DFT results

Task: estimate the r2SCAN result for NiSn2 [P-1].
Answer: unscreened intraband plasma energy 5.60 eV, minimum unscreened plasma energy over polarizations 4.72 eV, energy of the lowest plasmon mode 14.15 eV, LSPR quality factor −ε′/ε″ (λ = 633 nm) 0.47, absorptance averaged over the solar spectrum in the opaque limit 33 % and daylight transmittance of a 10 nm film 21 %

Q: What does r2SCAN give for trigonal Hf10Ge7 [P-31m]?
A: The unscreened intraband plasma energy is 2.70 eV, the minimum unscreened plasma energy over polarizations is 1.96 eV, the energy of the lowest plasmon mode is 18.62 eV, the absorptance averaged over the solar spectrum in the opaque limit is 48 %, the daylight transmittance of a 10 nm film is 28 % and the spectral width of the hyperbolic regime is 0.00 eV.

Task: estimate the r2SCAN result for rhombohedral ZnRhMgSr [R3m].
Answer: unscreened intraband plasma energy 3.93 eV, minimum unscreened plasma energy over polarizations 2.66 eV, energy of the lowest plasmon mode 5.70 eV, LSPR quality factor −ε′/ε″ (λ = 633 nm) 0.48, absorptance averaged over the solar spectrum in the opaque limit 38 % and daylight transmittance of a 10 nm film 33 %

Task: estimate the r2SCAN result for orthorhombic Zn2Au5 [Ibam].
Answer: unscreened intraband plasma energy 6.03 eV, minimum unscreened plasma energy over polarizations 5.31 eV, LSPR quality factor −ε′/ε″ (λ = 633 nm) 1.2, absorptance averaged over the solar spectrum in the opaque limit 24 %, daylight transmittance of a 10 nm film 29 % and spectral width of the hyperbolic regime 0.00 eV

Task: estimate the r2SCAN result for tetragonal Mn2VNb3 [P4/mmm].
Answer: unscreened intraband plasma energy 5.49 eV, minimum unscreened plasma energy over polarizations 4.61 eV, energy of the lowest plasmon mode 10.98 eV, absorptance averaged over the solar spectrum in the opaque limit 37 %, daylight transmittance of a 10 nm film 14 % and spectral width of the hyperbolic regime 0.00 eV

Task: estimate the r2SCAN result for hexagonal AlRuHf [P-62m].
Answer: unscreened intraband plasma energy 3.40 eV, minimum unscreened plasma energy over polarizations 3.23 eV, energy of the lowest plasmon mode 18.15 eV, absorptance averaged over the solar spectrum in the opaque limit 46 %, daylight transmittance of a 10 nm film 21 % and spectral width of the hyperbolic regime 0.00 eV

Task: estimate the r2SCAN result for tetragonal Al3Ir4Ti [I4/mmm].
Answer: unscreened intraband plasma energy 4.92 eV, minimum unscreened plasma energy over polarizations 2.96 eV, energy of the lowest plasmon mode 21.27 eV, absorptance averaged over the solar spectrum in the opaque limit 48 %, daylight transmittance of a 10 nm film 25 % and spectral width of the hyperbolic regime 0.40 eV

Q: What does r2SCAN give for C15 Ni2Hf [Fd-3m]?
A: The unscreened intraband plasma energy is 3.16 eV, the energy of the lowest plasmon mode is 15.93 eV, the LSPR quality factor −ε′/ε″ (λ = 633 nm) is 0.53, the absorptance averaged over the solar spectrum in the opaque limit is 35 %, the daylight transmittance of a 10 nm film is 19 % and the mean imaginary dielectric constant ε₂ due to interband transitions at wavelengths of 800 to 2500 nm is 50.

Task: estimate the r2SCAN result for SrYIn6 [P4/mmm].
Answer: unscreened intraband plasma energy 5.91 eV, minimum unscreened plasma energy over polarizations 5.82 eV, energy of the lowest plasmon mode 11.73 eV, LSPR quality factor −ε′/ε″ (λ = 633 nm) 1.1, absorptance averaged over the solar spectrum in the opaque limit 24 % and daylight transmittance of a 10 nm film 21 %

Task: estimate the r2SCAN result for hexagonal Sn3Pd2RuMg3 [P-62m].
Answer: unscreened intraband plasma energy 3.97 eV, minimum unscreened plasma energy over polarizations 3.12 eV, energy of the lowest plasmon mode 15.22 eV, LSPR quality factor −ε′/ε″ (λ = 633 nm) 0.14, absorptance averaged over the solar spectrum in the opaque limit 42 % and daylight transmittance of a 10 nm film 30 %

Q: What does r2SCAN give for rhombohedral Sn2Ni3Zr2 [R3m]?
A: The unscreened intraband plasma energy is 2.21 eV, the energy of the lowest plasmon mode is 15.38 eV, the absorptance averaged over the solar spectrum in the opaque limit is 52 %, the daylight transmittance of a 10 nm film is 24 %, the spectral width of the hyperbolic regime is 0.00 eV and the mean imaginary dielectric constant ε₂ due to interband transitions at wavelengths of 800 to 2500 nm is 23.

Task: estimate the r2SCAN result for orthorhombic In2La5Ge [Pbam].
Answer: unscreened intraband plasma energy 1.95 eV, minimum unscreened plasma energy over polarizations 1.55 eV, energy of the lowest plasmon mode 11.74 eV, LSPR quality factor −ε′/ε″ (λ = 633 nm) 0.10, absorptance averaged over the solar spectrum in the opaque limit 42 % and daylight transmittance of a 10 nm film 25 %

Q: What does r2SCAN give for rhombohedral Sn2Ni4MnCr [R-3m]?
A: The unscreened intraband plasma energy is 4.79 eV, the minimum unscreened plasma energy over polarizations is 4.20 eV, the energy of the lowest plasmon mode is 14.57 eV, the LSPR quality factor −ε′/ε″ (λ = 633 nm) is 0.03, the absorptance averaged over the solar spectrum in the opaque limit is 44 % and the daylight transmittance of a 10 nm film is 34 %.

Task: estimate the r2SCAN result for orthorhombic NbHf2C3 [Pnma].
Answer: unscreened intraband plasma energy 4.56 eV, minimum unscreened plasma energy over polarizations 4.10 eV, energy of the lowest plasmon mode 21.87 eV, absorptance averaged over the solar spectrum in the opaque limit 51 %, daylight transmittance of a 10 nm film 40 % and spectral width of the hyperbolic regime 0.00 eV

Q: What does r2SCAN give for orthorhombic Pt3Ru3Nb2 [Pmmm]?
A: The unscreened intraband plasma energy is 5.03 eV, the minimum unscreened plasma energy over polarizations is 4.14 eV, the energy of the lowest plasmon mode is 13.03 eV, the absorptance averaged over the solar spectrum in the opaque limit is 36 %, the daylight transmittance of a 10 nm film is 8 % and the spectral width of the hyperbolic regime is 0.00 eV.

Q: What does r2SCAN give for rhombohedral Al3IrMg2 [R-3m]?
A: The unscreened intraband plasma energy is 4.79 eV, the minimum unscreened plasma energy over polarizations is 4.73 eV, the energy of the lowest plasmon mode is 16.71 eV, the LSPR quality factor −ε′/ε″ (λ = 633 nm) is 0.27, the absorptance averaged over the solar spectrum in the opaque limit is 37 % and the daylight transmittance of a 10 nm film is 20 %.

Q: What does r2SCAN give for tetragonal Ag3NiSc4 [P4/mmm]?
A: The unscreened intraband plasma energy is 5.34 eV, the energy of the lowest plasmon mode is 11.48 eV, the LSPR quality factor −ε′/ε″ (λ = 633 nm) is 0.25, the absorptance averaged over the solar spectrum in the opaque limit is 41 %, the daylight transmittance of a 10 nm film is 50 % and the spectral width of the hyperbolic regime is 0.00 eV.

Task: estimate the r2SCAN result for tetragonal Pd4Hf3Mg [P4/mmm].
Answer: unscreened intraband plasma energy 5.33 eV, minimum unscreened plasma energy over polarizations 5.22 eV, energy of the lowest plasmon mode 12.14 eV, LSPR quality factor −ε′/ε″ (λ = 633 nm) 0.56, absorptance averaged over the solar spectrum in the opaque limit 38 % and daylight transmittance of a 10 nm film 50 %

Task: estimate the r2SCAN result for rhombohedral In4La2CaBa [R-3m].
Answer: unscreened intraband plasma energy 3.49 eV, energy of the lowest plasmon mode 9.95 eV, LSPR quality factor −ε′/ε″ (λ = 633 nm) 0.41, absorptance averaged over the solar spectrum in the opaque limit 39 %, daylight transmittance of a 10 nm film 26 % and spectral width of the hyperbolic regime 0.00 eV

Task: estimate the r2SCAN result for rhombohedral Nb2TaC2 [R-3m].
Answer: unscreened intraband plasma energy 5.07 eV, minimum unscreened plasma energy over polarizations 4.57 eV, energy of the lowest plasmon mode 11.57 eV, LSPR quality factor −ε′/ε″ (λ = 633 nm) 0.01, absorptance averaged over the solar spectrum in the opaque limit 41 % and daylight transmittance of a 10 nm film 23 %

Task: estimate the r2SCAN result for tetragonal PtSc2Si2 [P4/mbm].
Answer: unscreened intraband plasma energy 2.22 eV, minimum unscreened plasma energy over polarizations 2.00 eV, energy of the lowest plasmon mode 17.63 eV, absorptance averaged over the solar spectrum in the opaque limit 53 %, daylight transmittance of a 10 nm film 25 % and spectral width of the hyperbolic regime 0.00 eV

Q: What does r2SCAN+rVV10 give for rhombohedral Ca2SrN [R-3m]?
A: The unscreened intraband plasma energy is 2.74 eV, the minimum unscreened plasma energy over polarizations is 1.26 eV, the energy of the lowest plasmon mode is 4.55 eV, the onset of interband transitions is 0.44 eV, the spectral width of the transmission window above the plasmon is 0.00 eV and the LSPR quality factor −ε′/ε″ (λ = 633 nm) is 0.42.

Task: estimate the r2SCAN result for tetragonal PtPd4Mg5 [P4/mmm].
Answer: unscreened intraband plasma energy 6.81 eV, minimum unscreened plasma energy over polarizations 5.28 eV, energy of the lowest plasmon mode 14.96 eV, LSPR quality factor −ε′/ε″ (λ = 633 nm) 0.97, absorptance averaged over the solar spectrum in the opaque limit 25 % and daylight transmittance of a 10 nm film 38 %

Task: estimate the r2SCAN+rVV10 result for hexagonal Zn2Ca2I [P63/mmc].
Answer: unscreened intraband plasma energy 3.64 eV, minimum unscreened plasma energy over polarizations 0.73 eV, energy of the lowest plasmon mode 12.94 eV, absorptance averaged over the solar spectrum in the opaque limit 48 %, daylight transmittance of a 10 nm film 50 % and spectral width of the hyperbolic regime 0.69 eV